C40 tantalum disilicide; PET-OMat-S (machine-learned potential); cell volume V (9 atoms): 132.3 Å³
FrKHfO3 [Cmcm, #63]; r2SCAN; volume of the unit cell (24 atoms): 487.0 Å³
HfVCN [R3m, #160]; r2SCAN; unit cell volume (hexagonal axes): 124.9 Å³; number of atoms in the cell: 12; volume per atom: 10.41 Å³
VNbSe5 [P2/m, #10]; PET-MAD-S 1.6 (machine-learned potential); volume of the unit cell (14 atoms): 400.8 Å³
SrCuBi [R3m]; r2SCAN; unit cell volume (hexagonal axes): 513.4 Å³; number of atoms in the cell: 18
Re4S3Se3Te2 [P3m1, #156]; rev-vdW-DF2; cell volume V (12 atoms): 244.2 Å³
Ge2Bi2Te5 [Cm, #8]; PET-OMat-S (machine-learned potential); volume of the conventional unit cell (Z = 2): 615.0 Å³
SbSeO [I4/mmm]; r2SCAN; volume of the unit cell: 229.5 Å³; number of formula units Z: 4; volume per atom: 19.13 Å³